Calculated properties

H₄INa [Immm]
functional: r2SCAN+rVV10
remark: The exfoliation energy lies outside the usual range, so it may be wrong
exfoliation energy normalised by in-plane area: 3.6 meV Å⁻²
exfoliation energy E_exf: 12 meV per atom
ionization potential (IP) of the isolated layer: 5.85 eV
1L electron affinity: 0.65 eV

C₂₈H₄₀N₂ [P1̄]
functional: r2SCAN+rVV10
formation energy: -0.1 eV atom⁻¹

CrNb₂Se₄ [P3̄m1], (0001) face
functional: r2SCAN+rVV10
γ_surf: 0.2 J/m2

Al₇Ni₄Pt₃ [P4/mmm], Al-site Ga (site 4 of 4), Ga doping level: 14.3%
functional: HSE06
electronic DOS in a window of about ±0.4 eV centered on the Fermi energy: 0.304 states/eV per atom